Computed values

KPu2Cl6 (space group P-31m) / r2SCAN+U / magnetic moment per atom 1.22 μB per atom
tetragonal GaPH<sub>4</sub>Cl<sub>4</sub> (space group I4<sub>1</sub>/a) / r2SCAN+rVV10 shifted to the HSE06 gap / static refractive index n(0) 1.67 / ε<sub>inf</sub> 2.78 / optical constant n at 589 nm 1.69 / birefringence Δn at long wavelengths 0.020 / birefringence Δn at 589 nm 0.021 / Abbe number 42
amorphous Sn<sub>0.65</sub>Zn<sub>0.22</sub>W<sub>0.13</sub>O<sub>x</sub> / r2SCAN+rVV10 (remark: a learned potential made the glass) / mass per unit volume 6.506 g/cm^3 / Young's modulus E 110.916 GPa / average cation coordination 5.495 / average nearest-neighbor bond length 2.030 Å / formation energy per atom -1.803 eV per atom
bcc W, interstitial W (W<sub>i</sub>) diffusion, path: the easiest that leads in all three directions / r2SCAN on a learned potential's paths / E<sub>m</sub> (3D) 0.22 eV